First-principles data

1. m-zirconium oxide, nitrogen–fluorine defect pair (NO–FO): r²SCAN ε(0/+3) − Ev 0.88 eV
2. ordered Ga1.75Al0.25O3 (P-1, no. 2): r²SCAN modulus of rigidity (G) 84 GPa, Young's modulus 218 GPa
3. ScIr3B2 (P6/mmm), neutral B vacancy, B-rich: r²SCAN (remark: Another defect let the crystal relax to a form that is 3 meV per atom lower, so the crystal may be unstable, though in a metal so small a gain may come from the sampling of k-points) defect formation energy without geometry optimisation 0.32 eV, change in net magnetisation 0.0 Bohr magnetons
4. Na3ScBr6 (P-31c, no. 163): r²SCAN+rVV10 computed VBM–CBM gap 3.80 eV
5. Zr2FeNiSb2 (I-42d, no. 122): r²SCAN principal component of the electric field gradient at the zirconium site -2.49 ×10²¹ V/m², quadrupole asymmetry parameter for zirconium 0.92, magnitude of the Zr quadrupole coupling constant 10.6 MHz, highest nuclear quadrupole resonance frequency of zirconium 2.84 MHz, principal component of the electric field gradient at the iron site 0.39 ×10²¹ V/m², quadrupole asymmetry parameter for iron 0.00
6. TiGe (Cmcm, no. 63), spin-orbit: if heavy: r²SCAN with the coupling to phonons r2SCAN electronic specific heat coefficient γ, including any spin-orbit correction 2.85 mJ/(mol K²)
7. Bi3MgZn2O8 (P-1, no. 2): r²SCAN 6s orbital population per Bi atom (occupied states) 1.6, band center ε_6s − EF of occupied Bi states -9.31 eV, 6p orbital population per Bi atom (occupied states) 1.4, band center ε_6p − EF of occupied Bi states -4.73 eV, 3d orbital population per Zn atom (occupied states) 9.9, band center ε_3d − EF of occupied Zn states -5.86 eV
8. Mn2Co4GeSi (P4/mmm), (100) surface: r²SCAN surface energy γ 2.23 J/m²